DFT results

| compound | symmetry | theory | result |
|---|---|---|---|
| LaRuIrP2 | I-4m2 | r²SCAN+SOC | unit cell volume 180.1 Å³; number of formula units Z 2 |
| La4Cu2ZnMoO12 | C2/m | DFT (r2SCAN) | unit cell volume (80 atoms) 1202 Å³ |
| MgY2Ni4Si3 | P-4m2 | DFT (r2SCAN) | unit cell volume (Z = 1) 153.6 Å³; volume per atom 15.36 Å³ |
| K2AgTaS4 | Fddd | r²SCAN+rVV10 | unit cell volume 1728 Å³; number of formula units Z 8; volume per atom 27.00 Å³ |